DFT results

Formula  Symmetry  Case  lab value  Theory  Remark  Result
chalcopyrite GaCuSe2  I-42d, no. 122  -  -  an optimally tuned hybrid (PBE-based)  -  tuned share of exact exchange at short range 25.8 %; spread of the Wannier function that it's tuned on 4.00 Å²
rhombohedral PdCoO2(0001)/TiO2(101) (I4_1/amd)  -  -  -  r2SCAN+rVV10  this method failed a lab check: work of separation  work of separation 2.07 J/m²
hexagonal Ti(10-11)/orthorhombic Zn2SnO4(101) [spinel (111)]  -  -  -  r2SCAN+rVV10  this method failed a lab check: work of separation  work of separation 3.13 J/m²
BaLa2Ir  R-3m  -1% biaxial strain in the (0001) plane  -  r2SCAN+SOC  -  density of states within about 0.2 eV of the Fermi level 0.906 states/eV per atom; mean Fermi velocity 2.956 10⁵ m/s; energy relative to the unstrained cell 1.606 meV/atom; mean in-plane stress, positive in tension -0.612 GPa
Cu6AuAl  P-6m2  -  -  DFT-r2SCAN  -  interband ε2 (0.5 eV) 93; interband ε2 (0.75 eV) 41; interband ε2 (1 eV) 32; interband ε2 (1.25 eV) 28; interband ε2 (1.5 eV) 22; interband ε2 (2 eV) 9.9
1L α-In2Se3 (tetrahedral In down)/Ca2N  -  -  -  r2SCAN+rVV10  the sheet didn't stay whole  unrelaxed work of separation 3.10 J/m²; spacing 2.29 Å; work function of the contact 3.63 eV; change of vacuum level on adding the sheet 2.09 eV
Pb7SSe4Te2  R-3m  +1.6% uniaxial strain along [11-20]  -  PET-OMat-S (machine-learned potential)  -  volume 31.2 Å³/atom
1L GeS/AuIn2(111)  -  -  -  r2SCAN+rVV10  -  unrelaxed work of separation 0.563 J/m²; spacing 2.629 Å; work function of the contact 4.216 eV; change of vacuum level on adding the sheet -0.072 eV
In4SnS4 (indium tin sulfide)  Pa-3, no. 205  neutral vacant indium site, 24d (0.03, 0.57, 0.73), In-rich chemical potentials  -  r2SCAN+rVV10  -  unrelaxed formation energy 4.73 eV
Ba2Se3 (barium selenide)  Cmc2_1, no. 36  temp. 300 K  -  r2SCAN+rVV10  -  lattice thermal conductivity 0.68 W/(m K); isotopically pure lattice thermal conductivity 0.68 W/(m K); lattice thermal conductivity in 100 nm grains 0.61 W/(m K); lattice thermal diffusivity 0.55 mm²/s; isochoric heat capacity 1.24 MJ/(m³ K); heat capacity weighted anharmonic linewidth percent of frequency 5.9
Bi2Si3O9 (0001) surface  P6_3/m, no. 176  top layer Bi, then 3 O, from the bulk band edges  -  DFT-HSE06  -  surface ionization energy 5.31 eV
Mo42Cu36Al22 glass  -  -  -  DFT-r2SCAN  a learned potential made the glass; the alloy has partly unmixed; this method failed its lab check  total thermal conductivity at 300 K 5.17 W/(m K); electronic thermal conductivity at 300 K 4.51 W/(m K); vibrational thermal conductivity at 300 K 0.67 W/(m K)
orthorhombic GeSe(100)/trigonal SiO2(10-11) interface, fit 2  -  -  -  r2SCAN+rVV10 with HSE06 band edges  -  valence offset (film less substrate) 3.52 eV; conduction offset (film less substrate) -3.01 eV
MgPt6Sb (magnesium platinum antimonide)  P4/mmm, no. 123  -  -  DFT-r2SCAN  -  states at the Fermi level 0.53 per eV per atom
intermetallic IrRh2Al3  P4/mmm, no. 123  -  -  DFT-HSE06  -  density of states within about 0.4 eV of the Fermi level 0.197 states/eV per atom
Bi2MgO4 (bismuth magnesium oxide)  C2/m, no. 12  electrons  -  HSE06 + spin-orbit coupling  -  highest power factor over relaxation time (with a coefficient of at least 100 microvolt per K, 600 K) 11 ×10¹⁰ W/(m K² s); highest power factor over relaxation time (with a coefficient of at least 100 microvolt per K, 900 K) 22 ×10¹⁰ W/(m K² s)
LiLaS2 (lithium lanthanum sulfide)  R-3m, no. 166  -  -  HLE17  -  hole mass (harmonic mean over directions) 1.631 m_e
YSiF7  P2_1/c, no. 14  -  -  DFT-r2SCAN  -  bulk over shear modulus 1.54; longitudinal sound speed 5.93 km/s; transverse sound speed 3.50 km/s; mean sound speed 3.87 km/s; Debye temperature 502 K; minimum lattice thermal conductivity 1.4 W/(m K)
Rb3Ta(O2)4  I-42m  -  -  DFT-r2SCAN  -  energy above hull 96 meV/atom; cohesive energy 4.31 eV/atom; density 4.67 g/cm³; formation energy with spin-orbit coupling -1.562 eV/atom
Sr2Mg17  P63/mmc  (0001) surface, ending in 3 Mg over 3 Mg and 3 Mg and, on the other side, ending in Mg over Sr2Mg6  -  DFT-r2SCAN  -  mean surface energy 0.78 J/m²; mean tensile surface stress averaged over directions 0.3 N/m
In2GaF8 (indium gallium fluoride)  C2/m, no. 12  -  -  DFT-r2SCAN  -  absorption of a small sphere in water (400 to 700 nm) 1.9 μm²/μm³; absorption of a small sphere in water (700 to 1350 nm) 43 μm²/μm³
Hf8ON2  C2/m, no. 12  -  -  r2SCAN+rVV10  -  volume 16.6 Å³/atom
Ni6GaSb  P4/mmm  -  -  DFT-r2SCAN  -  states at the Fermi level 0.61 per eV per atom
ZnCl2  P42/nmc  -  ZnCl2 (phase not stated): refractive index = 1.687 (at 589 nm)  r2SCAN and r2SCAN+rVV10  -  electronic permittivity 3.04; ionic permittivity 2.86; refractive index 1.74; birefringence 0.065; reflectance below the gap 0.073; electronic polarisability 6.83 Å³ per formula unit
Ag2SrBaAsSb  Imm2, no. 44  -  -  DFT-r2SCAN  -  density of states within about 0.4 eV of the Fermi level 0.051 states/eV per atom
intermetallic ThSc3Ru4  R-3m, no. 166  -  -  DFT-r2SCAN  -  computed band gap 0.00 eV
La2Te5O13  P-1, no. 2  -  -  r2SCAN+rVV10  -  energy above hull 15 meV/atom; cohesive energy 4.78 eV/atom; density 5.67 g/cm³; formation energy with spin-orbit coupling -1.871 eV/atom
C34H22N2S6  P-1, no. 2  -  -  r2SCAN+rVV10 shifted to the HSE06 gap  -  computed onset above band gap 0.17 eV; onset of direct absorption at 10 per μm 1.60 eV; efficiency of an ideal solar cell 0.5 μm thick by direct absorption 23.8 %
rutile-type IrO2(100)/trirutile MgSb2O6(100)  -  -  -  r2SCAN+rVV10  -  shortest distance across 1.99 Å; interface dipole -0.445 eV
cubic PbS(110)/cuprite Cu2O(110)  -  -  -  r2SCAN+rVV10  -  shortest distance across 2.12 Å
TaNiGe (tantalum nickel germanide)  P4/nmm, no. 129  -  -  DFT-r2SCAN  -  resistivity times mean free path along worst axis 22.8 ×10⁻¹⁶ Ω m²
NiGa2S4 (nickel gallium sulfide)  P-3m1, no. 164  temp. 300 K  -  r2SCAN+rVV10  -  median free path (heat carriers) 76 nm; median speed (heat carriers) 2.8 km/s; median lifetime (heat carriers) 24 ps